First-principles data

- Zr5Al3C (P63/mcm, no. 193): r²SCAN average partial charge on zirconium by Bader partitioning 1.17 e, average partial charge on aluminum by Bader partitioning -1.28 e, average partial charge on carbon by Bader partitioning -2.01 e
- C18H20N8NiO2 (P-1, no. 2): r2SCAN+rVV10 average partial charge on nickel by Bader partitioning 0.80 e, average partial charge on carbon by Bader partitioning 0.46 e, average partial charge on oxygen by Bader partitioning -1.18 e, average partial charge on nitrogen by Bader partitioning -1.40 e, average partial charge on hydrogen by Bader partitioning 0.22 e
- GdYZn2As2O2 (P4mm, no. 99): r²SCAN average partial charge on gadolinium by Bader partitioning 2.05 e, average partial charge on yttrium by Bader partitioning 2.15 e, average partial charge on zinc by Bader partitioning 0.51 e, average partial charge on arsenic by Bader partitioning -1.22 e, average partial charge on oxygen by Bader partitioning -1.40 e
- NiPd3P2 (Ibam, no. 72): r²SCAN average partial charge on nickel by Bader partitioning 0.19 e, average partial charge on palladium by Bader partitioning 0.03 e, average partial charge on phosphorus by Bader partitioning -0.14 e